Computed values

We ran r²SCAN on LiB [P63/mmc] and found that its absorption length at 30.4 nm (TDDFT) is 96.5 nm, its absorption length at 58.4 nm (TDDFT) is 24.9 nm, its R(30.4 nm) from TDDFT is 0.16 % and its R(58.4 nm) from TDDFT is 4.6 %.